DFT results

Task: estimate the r2SCAN meta-GGA result for RhMnYbGe2 [I-4m2].
Answer: E_hull 9 meV per atom, atomization energy per atom 4.41 eV/atom, D(EF) 1.01 per eV per atom, γ_bare 11.90 mJ/(mol K²), volumetric mass density 9.02 g/cm^3 and spin-orbit-corrected formation energy per atom -0.729 eV/atom

Task: estimate the r2SCAN meta-GGA result for Ga4Co5Ta [P4/mmm].
Answer: E_hull 64 meV per atom, atomization energy per atom 4.49 eV/atom, D(EF) 0.33 per eV per atom, γ_bare 7.7 mJ/(mol K²), volumetric mass density 10.2 g/cm^3 and spin-orbit-corrected formation energy per atom -0.199 eV/atom

Q: What does r2SCAN meta-GGA give for GaCuTa [Amm2]?
A: The E_hull is 39 meV per atom, the atomization energy per atom is 5.11 eV/atom, the D(EF) is 0.34 per eV per atom, the γ_bare is 2.37 mJ/(mol K²), the volumetric mass density is 12.23 g/cm^3 and the spin-orbit-corrected formation energy per atom is -0.217 eV/atom.

Q: What does r2SCAN meta-GGA give for In3ZrY12 [P4/mmm]?
A: The E_hull is 64 meV per atom, the atomization energy per atom is 4.11 eV/atom, the D(EF) is 0.82 per eV per atom, the γ_bare is 31.0 mJ/(mol K²) and the volumetric mass density is 5.31 g/cm^3.

Q: What does r2SCAN meta-GGA give for Bi3Ga2Au4 [C2/m]?
A: The E_hull is 71 meV per atom, the atomization energy per atom is 2.95 eV/atom, the D(EF) is 0.41 per eV per atom, the γ_bare is 8.64 mJ/(mol K²), the volumetric mass density is 12.7 g/cm^3 and the spin-orbit-corrected formation energy per atom is -0.015 eV/atom.

Q: What does r²SCAN+rVV10 give for WNi2Se4 [I-42m]?
A: The E_hull is 133 meV per atom, the atomization energy per atom is 4.48 eV/atom, the D(EF) is 0.58 per eV per atom, the γ_bare is 9.52 mJ/(mol K²), the volumetric mass density is 6.48 g/cm^3 and the spin-orbit-corrected formation energy per atom is -0.328 eV/atom.

Q: What does r2SCAN meta-GGA give for La2Cu5Ga3 [Ibam]?
A: The E_hull is 50 meV per atom, the atomization energy per atom is 3.95 eV/atom, the D(EF) is 0.72 per eV per atom, the γ_bare is 17.0 mJ/(mol K²) and the volumetric mass density is 7.42 g/cm^3.

Task: estimate the r2SCAN meta-GGA result for La5Ir2AuIn2 [P4/mbm].
Answer: E_hull 59 meV per atom, atomization energy per atom 4.95 eV/atom, D(EF) 0.61 per eV per atom, γ_bare 14.4 mJ/(mol K²), volumetric mass density 8.79 g/cm^3 and spin-orbit-corrected formation energy per atom -0.726 eV/atom